Simulation summary

Task: estimate the HSE result for CrTa3Se6 in P6322.
Answer: computed energy band gap 0.00 eV

Q: What does HSE give for Ti2Pt2NiCuAl2 in P-4m2 (-3% uniaxial strain along [001])?
A: The computed energy band gap is 0.00 eV.

Q: What does MS-PBEl give for orthorhombic Mg3S2Se in Immm, no. 71?
A: The computed energy band gap is 2.84 eV.

Task: estimate the B3LYP result for orthoferrite TbFeO3 (remark: 4f levels left out).
Answer: computed energy band gap 3.53 eV

Task: estimate the GGA-PBEsol result for tetragonal ordered Ba0.5Sr0.5Te in P4/mmm, no. 123.
Answer: computed energy band gap 1.48 eV

Task: estimate the r2SCANh result for orthorhombic In3AlP2As2 in Cmm2, no. 35.
Answer: computed energy band gap 1.55 eV

Q: What does HSE give for triclinic C10H13NO4 in P-1, no. 2?
A: The computed energy band gap is 4.69 eV.

Task: estimate the HSE12s+SOC result for the (100) tetragonal ScAsTe surface in P4/nmm, no. 129 (t_film = 5.8 Å).
Answer: computed energy band gap 0.00 eV